Calculated properties

amorphous B2O3-CaO-Al2O3 (molar ratio 59:29.1:12) was studied in r²SCAN+rVV10 (remark: a learned potential made the glass), where its density (d) equals 2.395 g/cm³, its modulus of elasticity equals 56.178 GPa, its average number of nearest neighbors per cation equals 3.878, its average distance between bonded atoms equals 1.748 Å and its ΔEf equals -2.796 eV/atom.

amorphous Hf70Cu30 was studied in r2SCAN meta-GGA (remark: a learned potential made the glass), where its mass per unit volume equals 12.6 g/cm³.

Within optB88-vdW, AcTa2O6 (P4/mmm) is found to have a theoretical density of 8.75 g/cm³, an energy above the lowest-energy combination of other phases of 34 meV atom⁻¹ and a D(EF) of 0.35 per eV per atom.

Bi6WO12 (R-3) was studied in r²SCAN+rVV10, where its theoretical density equals 9.38 g/cm³, its energy above the lowest-energy combination of other phases equals 16 meV atom⁻¹ and its cohesive energy equals 4.64 eV/atom.

Within r2SCAN meta-GGA, amorphous Fe90Ta10 (remark: a learned potential made the glass) is found to have a mass per unit volume of 8.98 g/cm³.

Within r²SCAN+rVV10, Mo2ZrSe4Te2 (P3m1) is found to have a theoretical density of 6.699 g/cm³, a mean distance to the closest neighbouring atom of 2.639 Å, a unit-cell parameter a of 3.558 Å, a cell length c of 19.31 Å and an average distance from the Mo site to its 6 nearest neighbors of 2.619 Å.

AgCu3O4 (Pmmm) was studied in r2SCAN meta-GGA, where its theoretical density equals 6.482 g/cm³, its mean distance to the closest neighbouring atom equals 1.942 Å, its unit-cell parameter a equals 3.079 Å, its b-axis length equals 5.312 Å and its cell length c equals 5.677 Å.

Within r2SCAN meta-GGA, elpasolite-type GaNaK2F6 is found to have a theoretical density of 3.42 g/cm³, an energy above the lowest-energy combination of other phases of -44 meV atom⁻¹ and a cohesive energy of 4.18 eV/atom.

Zn2Pt4ZrMg (P4/mmm) was studied in r2SCAN meta-GGA (remark: elastically unstable), where its theoretical density equals 13.6 g/cm³.

Within r²SCAN+U, FeAsO3 (Pnma) is found to have a theoretical density of 5.44 g/cm³ and an energy above the lowest-energy combination of other phases of 130 meV atom⁻¹.

Ba4IrO8 (C2/m) was studied in r2SCAN meta-GGA, where its theoretical density equals 6.99 g/cm³, its energy above the lowest-energy combination of other phases equals -13 meV atom⁻¹ and its cohesive energy equals 5.14 eV/atom.

Within r2SCAN meta-GGA, amorphous Fe56Ni20Nb16Co8 (remark: a learned potential made the glass) is found to have a density (d) of 8.241 g/cm³, a ⟨CN⟩ of 12.645, an average distance between bonded atoms of 2.630 Å and a ΔEf of 0.085 eV/atom.

RbKAuBi (P21/m) was studied in r2SCAN meta-GGA, where its theoretical density equals 5.876 g/cm³, its mean distance to the closest neighbouring atom equals 3.160 Å, its unit-cell parameter a equals 6.465 Å, its b-axis length equals 6.890 Å, its cell length c equals 7.102 Å and its ∠(a, c) of the conventional cell equals 108.6 °.

melt-quenched amorphous Si0.93La0.07O0.281N1.123 was studied in r²SCAN+rVV10 (remark: a learned potential made the glass), where its density (d) equals 3.325 g/cm³, its modulus of elasticity equals 209.530 GPa, its average number of nearest neighbors per cation equals 4.231, its average distance between bonded atoms equals 1.831 Å and its ΔEf equals -1.477 eV/atom.

Within r2SCAN meta-GGA, baddeleyite-type scandium oxyfluoride is found to have a theoretical density of 3.87 g/cm³, an energy above the lowest-energy combination of other phases of -28 meV atom⁻¹ and a cohesive energy of 6.66 eV/atom.

Within r2SCAN meta-GGA, Hf2In4SiO12 (P1) is found to have a theoretical density of 7.731 g/cm³, a mean distance to the closest neighbouring atom of 1.966 Å, a unit-cell parameter a of 5.933 Å, a b-axis length of 6.152 Å, a cell length c of 6.332 Å and an average distance from the Si site to its 6 nearest neighbors of 1.967 Å.